First-principles data

crystal; space group; functional; result
Mn3TiO6; P1, no. 1; r2SCAN+U; magnetic moment per atom 0.00 Bohr magnetons per atom
Ge2HI; P3m1; r2SCAN+rVV10, averaged at 300 K; direction-averaged hole mass 0.77 m_0